First-principles data

| crystal | symmetry | theory | remark | enthalpy of mixing ΔH_mix from the Cmcm end members LuSeF and LaSeF [meV per atom] |
|---|---|---|---|---|
| La3LuSe4F4 | No. 44 | rev-vdW-DF2 | doubtful: it includes the strain energy of another functional's geometry | 25.72 |